r2SCAN with HSE06 band edges gives Ba on Zr's site in BaZr4(PO4)6 (space group R-3) (site 6c at 0 0 0.15) (remark: further charges may be stable) a zero-phonon line (ZPL) for electron capture at q = -1 of 4.09 eV, a lattice relaxation energy for electron capture by the -1 charge state of 1.48 eV, a mean phonon energy ħω for electron capture at q = -1 of 91 meV, a lower limit on the Huang–Rhys factor for electron capture by a center of charge -1 of 16.4, a classical NMP barrier (e⁻ capture, initial charge state -1) of 1.15 eV and a free-to-bound emission peak (radiative electron capture, initial q = -1) of 2.61 eV. r2SCAN with HSE06 band edges predicts that Ti on Al's site in GaAlF6 (space group R-3) has a 0–0 transition energy for hole capture starting from charge state 0 of 5.61 eV, a d_FC (hole capture, initial charge state 0) of 1.55 eV, an average phonon energy for hole capture in charge state 0 of 75 meV, a Huang–Rhys factor (lower bound) for hole capture in the 0 charge state of 20.7, a classical energy barrier for hole capture by multiphonon emission at charge 0 of 2.67 eV and a luminescence peak if a centre of charge 0 captures a hole radiatively of 4.06 eV.